DFT results

Compound	Symmetry	Theory	Remark	Result
FeRhPd2Pt2	Pmc21	DFT (r2SCAN)	-	unit cell volume (12 atoms) 173.8 Å³
Ti8GaSb2	C2/m	DFT (r2SCAN)	-	unit cell volume 394.0 Å³; number of formula units Z 2; volume per atom 17.91 Å³
SnGe2SiO8	Imm2	DFT (PBEsol)	-	unit-cell volume 233.8 Å³; number of formula units Z 2
tantalum pentoxide	Pbam	SevenNet-0+D3(BJ) (machine-learned potential)	doubtful: it relaxed to a cell whose proportions differ from the given one's by over 8%	conventional cell volume 233.5 Å³; number of atoms in the cell 14